Q: What does PBEsol+DMFT give for CaNi3PdGa6 (Amm2)?
A: The electronic heat capacity coefficient is 12.06 mJ/(mol K²).

Task: estimate the r2SCAN result for Cr5Ga (Cmmm).
Answer: cohesive energy Ec 3.41 eV per atom, total DOS at the Fermi energy 0.04 per eV per atom, bare electronic specific heat coefficient γ 0.54 mJ/(mol K²) and density 6.84 g/cm^3